First-principles data

Compound & Space group & Functional & Result \\
\hline
PtCe & Cmcm & rVV10 & unit cell volume (8 atoms) 196.9 Å³ \\
YCa$_2$Se$_3$ & P$\bar{3}$m1 & r²SCAN+D3(BJ)-ATM & unit cell volume (Z = 1) 148.6 Å³ \\
CsCaBr3 & Cmcm & r²SCAN & unit cell volume 723.8 Å³; number of atoms in the cell 20 \\
GaCrAg$_2$F$_8$ & Cmmm & r²SCAN & volume of the unit cell (24 atoms) 338.2 Å³; volume per atom 14.09 Å³ \\